Compound	Space group	Functional	Result
ReMnCa3O7	I4mm	PBEsol	unit cell volume 284.1 Å³; number of formula units Z 2
ZnRh2Fe	Fm-3m	r2SCAN	unit cell volume 212.0 Å³; number of formula units Z 4; volume per atom 13.25 Å³
Sr2Zn3O5	Immm	HISS	unit cell volume (Z = 2) 255.4 Å³
Al2PAs	P-4m2	PBE	unit cell volume (4 atoms) 88.96 Å³